First-principles data

Conduction electrons in tetragonal rutile tin dioxide was studied in HSE06 + spin-orbit coupling, where its Seebeck coefficient at 900 K (doping 1e+18 per cm³) equals -449 μV/K, its Seebeck coefficient at 900 K (doping 1e+19 per cm³) equals -255 μV/K and its Seebeck coefficient at 900 K (doping 1e+20 per cm³) equals -95 μV/K.
Within r2SCAN meta-GGA, hexagonal Nb₃C₂S (P6₃/mmc) is found to have a states at the Fermi level of 0.36 per eV per atom.
tetragonal Hf₂MnPt (P4/mmm) was studied in r2SCAN meta-GGA, where its colour CIELAB (L*) equals 77, its colour CIELAB (a*) equals 2, its colour CIELAB (b*) equals 6 and its colour CIELAB (C*) equals 7.
SrRh6SiBi3 (P-6m2) was studied in r2SCAN meta-GGA, where its permittivity at 633 nm (ε1) equals 2.4 and its permittivity at 633 nm (ε2) equals 23.
Within LDA (VWN), tetragonal Co₂NbSi₃ (P4̄m2) is found to have a density of states within about 0.2 eV of the Fermi level of 0.455 states/eV per atom.
Within r2SCAN meta-GGA, orthorhombic LaHf₂CuP₄ (Cmcm) is found to have an interband ε2 (3 eV) of 14 and an interband ε2 (5 eV) of 10.
Within r2SCAN meta-GGA, cubic Ra₂YPuO₆ (Fm3̄m) is found to have a nearest neighbours (Pu–O) of 2.14 Å, a nearest neighbours (Y–O) of 2.25 Å and a nearest neighbours (Ra–O) of 3.10 Å.
Conduction electrons in monoclinic AgGaSeS (Cc) was studied in HSE06 + spin-orbit coupling, where its Seebeck coefficient at 300 K (doping 1e+18 per cm³) equals -258 μV/K, its Seebeck coefficient at 300 K (doping 1e+19 per cm³) equals -96 μV/K and its Seebeck coefficient at 300 K (doping 1e+20 per cm³) equals -26 μV/K.
monoclinic C₁₃H₁₀BrNO (P2₁) was studied in r²SCAN+rVV10, where its electron mass (normal to the ab plane) equals 2.6 m_e, its electron mass (along a) equals 3.7 m_e and its electron mass (along b) equals 43 m_e.
a hexagonal SrTiSi₄N₇(101̄2) slab (P6₃mc) was studied in r2SCAN meta-GGA (remark: may be polar), where its surface energy equals 1.80 J/m2.
orthorhombic Mg₂Ga₆Ge (Immm) was studied in r2SCAN meta-GGA, where its plasma frequency equals 8.07 eV, its rms Fermi velocity equals 11.6 ×10⁵ m/s, its resistivity times mean free path equals 9.46 ×10⁻¹⁶ Ω m², its lowest plasma frequency equals 7.95 eV, its highest plasma frequency equals 8.19 eV and its resistivity times mean free path along best axis equals 9.17 ×10⁻¹⁶ Ω m².
Within r2SCAN meta-GGA, monoclinic LuTiO₃Cl (C2/m) (at 300 K) is found to have a cubic forces at classical thermal displacements percent of harmonic of 14, a four phonon percent of heat carrying phonons scattering of 6 and a tunnelling percent of conductivity of 10.